Simulation summary

DFT-r2SCAN predicts that BiS2SeY4 in No. 10 has an electronic density of states at the Fermi level N(E_F) of 0.35 per eV per atom.
DFT-r2SCAN gives AuCu2Sc3 in No. 123 an electronic density of states at the Fermi level N(E_F) of 0.62 per eV per atom.